First-principles data

## NaAlTe₂ (I4/mcm)
AFQMC on cohesion (with the RPA's size correction) results
cohesive energy by AFQMC: 3.20 eV per atom
share of the cohesive energy that comes from correlation: 40.6 %